Q: What does r2SCAN+rVV10 give for amorphous silicon potassium phosphorus oxide (K/(Si+K+P) = 0.3, P/(Si+K+P) = 0.16) (remark: a learned potential made the glass; this method failed its lab check; its conductivities tend to be low)?
A: The Allen–Feldman thermal conductivity κ_AF at T = 600 K is 0.665 W/(m·K).

Task: estimate the r2SCAN+U+rVV10 result for TlCrCl3 [No. 62].
Answer: hole effective mass along the b axis 1.6 m0

Q: What does r2SCAN+rVV10 give for defect chalcopyrite ZnIn2Te4 (for T = 300 K)?
A: The third- to second-order force ratio F_3/F_2 in percent at classical thermal displacements is 20, the percentage share of four-phonon interactions in the scattering of heat-conducting phonons is 10 and the coherence contribution to lattice thermal conductivity in percent is 1.

Q: What does r²SCAN give for CuZn2AlS4 [No. 121] (for T = 600 K)?
A: The median mean free path of heat-carrying phonons is 120 nm, the median heat-carrier speed is 3.0 km s⁻¹ and the median lifetime of heat-carrying phonons is 34 ps.